Simulation summary

rock salt ytterbium telluride / optB86b-vdW (remark: without LO-TO splitting) / highest-frequency Γ mode without LO–TO splitting: 121 1/cm; vs measured: zone-centre TO phonon 98 cm⁻¹ (IR)
La$_2$ZnTi$_2$O$_8$ (P$\bar{4}$m2, tetragonal) / r2SCAN / elastic modulus c$_{11}$: 271 GPa / elastic modulus c$_{12}$: 97.0 GPa / elastic modulus c$_{13}$: 126 GPa / elastic modulus c$_{33}$: 159 GPa / elastic modulus c$_{44}$: 57.4 GPa / elastic modulus c$_{66}$: 82.5 GPa
Ni$_{14}$IrSn (Amm2, orthorhombic) / r2SCAN / Drude plasma frequency: 3.86 eV / root mean square (RMS) electron velocity on the Fermi surface: 2.40 ×10⁵ m/s / interconnect figure of merit ρλ: 10.7 ×10⁻¹⁶ Ω m² / minimum plasma frequency: 3.59 eV / largest intraband plasma frequency: 4.29 eV / electrical resistivity times electron mean free path (ρ·λ) for transport along the best axis: 9.35 ×10⁻¹⁶ Ω m²
ZrCuSn (P6$_3$/mmc, hexagonal) / r2SCAN / orbital-resolved DOS at E$_F$ for Zr 4d (eV⁻¹ per Zr atom): 0.71 / orbital-resolved DOS at E$_F$ for Cu 3d (eV⁻¹ per Cu atom): 0.071 / orbital-resolved DOS at E$_F$ for Sn 5s (eV⁻¹ per Sn atom): 0.008 / orbital-resolved DOS at E$_F$ for Sn 5p (eV⁻¹ per Sn atom): 0.088
MgZrSe2 (P63/mmc) / r2SCAN / average volume per atom: 20.3 A^3/atom
Sc$_2$CoIn (P4/mmm, tetragonal), (110)-oriented surface, 4.5-Å-thick slab / r2SCAN / surface energy: 1.36 J/m^2
ScNi$_4$Al$_3$ (R$\bar{3}$m, rhombohedral) / r2SCAN / hyperbolic bandwidth: 0.00 eV / average interband dielectric loss factor ε″ over the 800–2500 nm band: 20
MgO (magnesium oxide), complex of a B atom occupying a Mg lattice site and a Ga atom occupying a Mg lattice site / PBE0 / binding energy for B$_\text{Mg}^{•}$ + Ga$_\text{Mg}^{•}$ → (B$_\text{Mg}$–Ga$_\text{Mg}$)$^{••}$ (positive if bound): 0.02 eV / binding energy for B$_\text{Mg}^{•}$ + Ga$_\text{Mg}$′ → (B$_\text{Mg}$–Ga$_\text{Mg}$)$^{×}$ (positive if bound): 1.20 eV
AgPd2Te2 (C2/m) / r2SCAN / CIE L*: 74 / CIELAB a*: 11 / b* value: 18 / C*: 21
luzonite-type In$_{0.25}$Ga$_{0.75}$N, N-on-Ga antisite, host decomposition products as atomic reservoirs / r2SCAN with HSE06 band edges / formation energy for E$_F$ in the middle of the band gap: 6.54 eV
Y$_4$HfIr$_5$ (P4/mmm, tetragonal) / r2SCAN / C$_{abs}$/V of a small sphere in water (400–700 nm): 22 μm²/μm³ / C$_{abs}$/V of a small sphere in water (700–1350 nm): 4.9 μm²/μm³
Ag$_2$SO$_4$ (silver sulfate) (I$\bar{4}$2m, tetragonal), electron carriers / r2SCAN+SOC / thermoelectric power (TEP) at 300 K with doping of 1e+18 per cubic centimetre: -404 μV/K / thermoelectric power (TEP) at 300 K with doping of 1e+19 per cubic centimetre: -214 μV/K / thermoelectric power (TEP) at 300 K with doping of 1e+20 per cubic centimetre: -69 μV/K
trigonal selenium, electron carriers / HSE06+SOC / thermoelectric power (TEP) at 900 K with doping of 1e+18 per cubic centimetre: -576 μV/K / thermoelectric power (TEP) at 900 K with doping of 1e+19 per cubic centimetre: -381 μV/K / thermoelectric power (TEP) at 900 K with doping of 1e+20 per cubic centimetre: -214 μV/K / thermoelectric power (TEP) at 900 K with doping of 1e+21 per cubic centimetre: -133 μV/K
Al$_x$Ga$_{1-x}$Sb (x = 0.625)–Al$_x$Ga$_{1-x}$Sb (x = 0.75) heterointerface (substrate: Al$_{0.75}$Ga$_{0.25}$Sb(001)) / HSE06+SOC / E$_c$(Al$_{0.75}$Ga$_{0.25}$Sb) - E$_c$(Al$_{0.625}$Ga$_{0.375}$Sb): 0.051 eV / E$_v$(Al$_{0.625}$Ga$_{0.375}$Sb) - E$_v$(Al$_{0.75}$Ga$_{0.25}$Sb): 0.063 eV / calculated band gap of Al$_{0.625}$Ga$_{0.375}$Sb: 1.303 eV / calculated band gap of Al$_{0.75}$Ga$_{0.25}$Sb: 1.418 eV
ScRuSi (P$\bar{6}$2m, hexagonal) / r2SCAN / mean force-constant self-term for Sc: 169 N/m / mean force-constant self-term for Ru: 215 N/m / mean force-constant self-term for Si: 195 N/m
ordered Sr$_{0.5}$Ca$_{0.5}$O (I4$_1$/amd, tetragonal), free holes / HSE06+SOC / thermoelectric power (TEP) at 600 K with doping of 1e+18 per cubic centimetre: 829 μV/K / thermoelectric power (TEP) at 600 K with doping of 1e+19 per cubic centimetre: 631 μV/K / thermoelectric power (TEP) at 600 K with doping of 1e+20 per cubic centimetre: 434 μV/K / thermoelectric power (TEP) at 600 K with doping of 1e+21 per cubic centimetre: 247 μV/K